DFT results

When Ba3BN3 (P4/mmm) is calculated with r²SCAN0, the computed minimum vertical band gap is 2.230 eV. When C16H18Cu3N2O18P4 (P-1) is calculated with r²SCAN+rVV10, the d_interlayer (bulk) is 7.01 Å and the d_min (interlayer, atom to atom) is 1.54 Å. We ran r2SCAN on a (101)-oriented surface of BiCuOSe (P4/nmm) (terminated by Se over CuO, from the bulk band edges) and found that its surface EA is 4.47 eV. We ran PBEsol on AuScO2 (R-3m) (on the lattice of AgScO2) and found that its electron effective mass is 0.59 mₑ. We ran r2SCAN on LaNi2B2C (I4/mmm) (on the lattice of LaIr2B2C) and found that its lowest zone-center optical phonon frequency (negative if imaginary) is 112.1 cm-1. We ran r2SCAN on a neutral W vacancy in TiW (Fd-3m) (W-rich) (remark: ends as Ti on W's site beside a vacancy of Ti) and found that its formation energy without structural relaxation is 3.92 eV and its Δμ_tot is -0.7 Bohr magnetons. When Sc4Rh2PdSn (R-3m) is calculated with r2SCAN, the color coordinate L* is 64, the CIELAB a* is 8, the CIELAB b* is -5 and the CIELAB chroma C* is 9. We ran r2SCAN on cesium substituting for barium in cubic BaFeO3 (1 out of 8) and found that its ΔE_sub is 6.00 eV.